| compound | symmetry | functional | result |
|---|---|---|---|
| MnZrO3 | R-3 | rigid-ion Morse (force field) | unit cell volume (hexagonal axes) 380.7 Å³; number of atoms in the cell 30; volume per atom 12.69 Å³ |
| V<sub>5</sub>Pd<sub>7</sub> | C2/m, No. 12 | MEAM (force field) | unit cell volume 345.4 Å³; number of formula units Z 2 |
| FeAu7 | I4/mmm | PBEsol | unit cell volume 264.8 Å³; number of atoms in the cell 16; volume per atom 16.55 Å³ |
| Mo<sub>4</sub>AsP<sub>7</sub> | P1, No. 1 | r2SCAN | unit cell volume 180.3 Å³; number of formula units Z 1; volume per atom 15.03 Å³ |
| Ti2AgAl3 | R-3m | SevenNet-0 (machine-learned potential) | unit cell volume (hexagonal axes, Z = 3) 298.7 Å³; volume per atom 16.59 Å³ |
| FeNiB<sub>2</sub> | Amm2, No. 38 | PBE | unit cell volume (Z = 2) 64.12 Å³ |
| NbCo2SbS2 | Pmn21 | PBEsol | unit cell volume 190.7 Å³; number of formula units Z 2 |
| In2S3 | I41/amd | r2SCAN | unit cell volume (Z = 16) 1925 Å³ |